Calculated properties

crystal & space group & functional & main peak of electron energy loss by TDDFT [eV] \\
\hline
Al₃BS₆ & Pmn2₁, #31 & time-dependent r2SCAN & 19.0 \\